DFT results

* Mg2O6RuSc [P1]: r²SCAN net moment 0.00 μB/formula unit
* CrIrO8Sr4 [Cmmm]: PBE+U (remark: another spin order may be lower) total magnetic moment per formula unit 0.99 Bohr magnetons
* Sc3TaZn3 [R3m]: r²SCAN (remark: the magnetic order is undecided) magnetic moment 0.68 μB/formula unit
* AgW4N6 [Pmm2]: r²SCAN magnetic moment 0.00 μB per formula unit
* Co2FeNa3O6 [C2/m]: r²SCAN net magnetic moment 0.00 μB/formula unit
* molybdenum triiodide (MoI3) [C2/m]: LC-ωPBE total spin moment per formula unit 0.00 μB
* Sb3Se8V [R-3m]: r2SCAN+rVV10 total magnetic moment 1.91 μB per formula unit
* Fe3Ni [C2/m]: GGA-PBEsol (remark: another spin order may be lower) magnetic moment 7.34 μB/formula unit